Calculated properties

Calculations on amorphous Ni60B25Fe15 with r2SCAN (remark: a learned potential made the glass) yield a density of 8.04 g/cm^3.

Calculations on monoclinic BaPtI6 (#15) with r2SCAN yield a density of 5.57 g/cm^3, a ΔE vs. competing phases of -10 meV atom⁻¹ and a cohesive energy of 2.81 eV/atom.

With r2SCAN+rVV10, we obtain for trigonal NaInNpBr6 (#163) a magnetization of 0.11 T.

Calculations on scheelite-type BaMoO4 (#88) ([100] axis strained uniaxially by +1.5%) with HSE06+BSE yield an E_b (lowest direct exciton) of 2.038 eV, an E_X (lowest bright state) of 3.968 eV and an index of refraction n at a wavelength of 589 nm accounting for electron-hole attraction of 1.937.